r²SCAN run on Ge1 Ir1 (space group Cmc2₁) finished: magnetic moment per formula unit = 0.00 μB
GGA-PBEsol run on Co2 Fe1 Ni3 (space group P4/mmm) (remark: another spin order may be lower) finished: magnetic moment per formula unit = 7.76 μB
r2SCAN+rVV10 run on As4 F1 K1 O6 (space group P6mm) finished: magnetic moment per formula unit = 0.00 μB
r2SCAN+U+rVV10 run on V2WO7 (space group P21/c) (remark: the magnetic order is undecided) finished: total spin moment = 0.00 μB/formula unit
r²SCAN run on B1 La3 O6 (space group Cmc2₁) finished: net magnetic moment = 0.00 μB per formula unit
HSE run on Br2 H1 K1 (space group I4/mcm) finished: net moment per formula unit = 0.00 μB
r²SCAN run on Ge5 In1 N7 (space group F4̄3m) finished: magnetic moment = 0.00 μB per formula unit
PBE+U run on B4 Mg3 Mn3 O12 (space group R3) (remark: another spin order may be lower) finished: net moment = 4.99 μB/formula unit
r²SCAN run on Ga1 Ge3 Hf5 (space group P6₃/mcm) finished: total spin moment = 0.00 μB per formula unit
r²SCAN run on In3 K1 S4 (space group R3̄m) finished: total magnetic moment = 0.00 μB per formula unit
DFT-LDA run on orthorhombic LaFeO₃ (space group Pnma) finished: total magnetic moment = 2.6 μB/formula unit
r2SCAN+rVV10 run on I2 Np1 Se2 (space group C2/m) finished: total spin moment per formula unit = 0.00 μB
r²SCAN run on Cu1 Ge1 P3 Si1 (space group Cm) finished: net magnetic moment = 0.00 μB/formula unit
r²SCAN run on Li2ReBr6 (space group P-31m) (remark: not the ground state) finished: net magnetic moment = 3.00 μB/formula unit
GGA-PBE run on F7 Pb2 Sb1 (space group Cmcm) finished: magnetic moment = 0.00 μB/formula unit
r²SCAN run on Mn1 Ni5 Rh2 (space group Pbam) finished: net magnetisation per formula unit = 8.97 μ_B
r²SCAN run on Na2 Nb1 O4 Rb1 (space group I4̄2m) finished: net magnetic moment = 0.00 μB per formula unit
r2SCAN+rVV10 run on BaFe2OSe2 (space group Pmmn) finished: magnetic moment per formula unit = 0.00 μB
HSE run on Co2 Cs1 S2 (space group I4/mmm) (remark: other calculations of this phase find no net moment) finished: total spin moment = 5.0 μB/formula unit
r²SCAN run on Ag1 I1 O3 (space group P2₁2₁2₁) finished: net magnetic moment = 0.00 μB/formula unit
r²SCAN run on Ca1 Rh6 Sb4 (space group P6̄m2) finished: total spin moment = 0.00 μB/formula unit
r²SCAN run on Be1 F5 K3 (space group I4/mcm) finished: total magnetic moment = 0.00 μB per formula unit
HSE06+D3 run on Al1 Cs1 Te4 Zn2 (space group P3₂21) finished: total magnetic moment per formula unit = 0.00 μB
r²SCAN run on Fe2RhAl2 (space group Cmmm) (remark: the magnetic order is undecided) finished: total spin moment = 0.00 μB/formula unit